{"compound": "calcium lanthanum niobium oxide Ca2LaNbO6", "space_group": "No. 7", "system": "La vacancy", "method": "r2SCAN with HSE06 band edges", "number of singly occupied orbitals in the +2 charge state": 1, "number of singly occupied orbitals in the +1 charge state": 0.00, "number of singly occupied orbitals in the 0 charge state": 1, "number of singly occupied orbitals in the -1 charge state": 0.00, "number of singly occupied orbitals in the -3 charge state": 0.00}